At the hybrid DFT (HSE06) level, rhombohedral Mg₂NiZn₃ (space group #166) shows a unit cell volume (hexagonal axes) of 277.2 Å³, a number of atoms in the cell of 18 and a volume per atom of 15.40 Å³.
According to HISS, Re3N (space group P-6m2) has a unit cell volume of 47.67 Å³ and a number of formula units Z of 1.
At the vdW-DF3-opt2 level, trigonal lanthanum ditelluride (LaTe₂) (space group #164) shows a unit cell volume (3 atoms) of 116.7 Å³.
At the DFT (r2SCAN) level, orthorhombic Rb₂Na₄AsP (space group #25) shows a unit cell volume of 246.9 Å³ and a number of atoms in the cell of 8.
According to DFT (r2SCAN), monoclinic K₃LiGeO₄ (space group #14) has a conventional cell volume (72 atoms) of 1148 Å³.
At the RPBE level, cubic lead titanium oxide shows a volume of the unit cell (Z = 1) of 64.15 Å³ and a volume per atom of 12.83 Å³.
According to DFT (r2SCAN), MnRh2Zn (space group Fm-3m) has a volume of the conventional unit cell of 216.3 Å³, a number of formula units Z of 4 and a volume per atom of 13.52 Å³.
According to SevenNet-0 (machine-learned potential), ZrAlC2 (space group P4/mmm) has a unit cell volume (4 atoms) of 48.06 Å³ and a volume per atom of 12.01 Å³.
According to DFT (r2SCAN), Hf2Ni2Ir (space group P4/mbm) has a unit cell volume of 151.2 Å³, a number of atoms in the cell of 10 and a volume per atom of 15.12 Å³.
According to rigid-ion Morse (force field), orthorhombic TiGeO₄ (space group #65) has a unit cell volume (12 atoms) of 119.1 Å³.
According to SevenNet-0 (machine-learned potential), tetragonal Zn₂GePbP₄ (space group #82) has a unit cell volume of 366.8 Å³ and a number of formula units Z of 2.
According to DFT (r2SCAN), monoclinic V₂Cr₂C₃ (space group #12) has a volume of the conventional unit cell (Z = 2) of 137.5 Å³ and a volume per atom of 9.820 Å³.
According to DFT (r2SCAN), monoclinic zirconium trisulfide (ZrS₃) (space group #11) has a unit cell volume of 173.5 Å³ and a number of atoms in the cell of 8.
According to rev-vdW-DF2, monoclinic Tl₄PbO₃ (space group #8) has a unit-cell volume (Z = 2) of 357.1 Å³.
At the DFT (r2SCAN) level, rhombohedral La₃InO₆ (space group #148) shows a cell volume V (hexagonal axes, 60 atoms) of 1014 Å³.
According to DFT (r2SCAN), NaAsTeO6 (space group P312) has a unit cell volume of 111.7 Å³ and a number of atoms in the cell of 9.
At the hybrid DFT (HSE06) level, monoclinic Pd₄In₃Sn₃ (space group #13) shows a conventional cell volume (20 atoms) of 410.5 Å³.
At the PET-OMAD-S (machine-learned potential) level, cubic Na₂LiRhH₆ (space group #225) shows a cell volume (Z = 4) of 375.3 Å³.
At the SevenNet-l3i5 (machine-learned potential) level, hexagonal NaGaAsH (space group #186) shows a cell volume V of 153.7 Å³ and a number of atoms in the cell of 8.
At the DFT (r2SCAN) level, hexagonal MoCu₃ (space group #194) shows a conventional cell volume (8 atoms) of 101.3 Å³.
At the WC level, monoclinic Mg₄GeSe₃S₂ (space group #8) shows a unit-cell volume of 402.4 Å³, a number of formula units Z of 2 and a volume per atom of 20.12 Å³.
At the DFT (PBEsol) level, cubic KTe₂O₆ (space group #227) shows a conventional cell volume of 1112 Å³, a number of atoms in the cell of 72 and a volume per atom of 15.44 Å³.
At the hybrid DFT (HSE06) level, tetragonal Li₂InAlSe₄ (space group #82) shows a cell volume V of 395.6 Å³ and a number of formula units Z of 2.
According to PET-OMAD-S (machine-learned potential), zinc-blende CdS (space group F-43m) has a unit cell volume (Z = 4) of 198.0 Å³.
According to DFT (r2SCAN), cubic LiNbFeSn (space group #216) has a unit cell volume (16 atoms) of 229.1 Å³ and a volume per atom of 14.32 Å³.
According to DFT (r2SCAN), Ba3ZnSb2O9 (space group P63/mmc) has a unit cell volume of 431.7 Å³ and a number of atoms in the cell of 30.
At the MACE-MPA-0 (machine-learned potential) level, cubic ZrCoNiSn (space group #216) shows a unit cell volume (Z = 4) of 248.2 Å³.
According to DFT (PBEsol), cubic ZrVF₆ (space group #225) has a cell volume of 528.0 Å³, a number of formula units Z of 4 and a volume per atom of 16.50 Å³.
At the DFT (r2SCAN) level, tetragonal AgCdAlTe₃ (space group #122) shows a unit cell volume of 1543 Å³ and a number of atoms in the cell of 48.
At the DFT (PBE) level, rhombohedral LaSc₂FeO₆ (space group #146) shows a cell volume V (hexagonal axes) of 379.5 Å³ and a number of atoms in the cell of 30.
At the DFT (LDA) level, BeMgZn2S4 (space group P-42m) shows a volume of the conventional unit cell of 144.2 Å³ and a number of formula units Z of 1.
At the rVV10 level, tetragonal LaW₂Si₂C (space group #123) shows a unit cell volume of 100.5 Å³ and a number of atoms in the cell of 6.